{"formula": "NbTaAg6S8", "sg": "P-4m2, no. 115", "xc": "HSE06", "calculated Eg (with SOC) [eV]": 2.57}
{"formula": "K2GeAs2", "sg": "Ibam, no. 72", "xc": "r2SCAN+rVV10", "theoretical density [g/cc]": 3.31, "energy above the convex hull of competing phases [meV/atom]": -25, "E_coh per atom [eV/atom]": 2.92}